{"compound": "Cu₂CdSiTe₂Se₂", "space_group": "Fmm2", "method": "r2SCAN with independent particles and HSE06's gap, where absorption reaches 1 per μm", "photon energy at which the absorption coefficient reaches 1 μm⁻¹ [eV]": 1.31}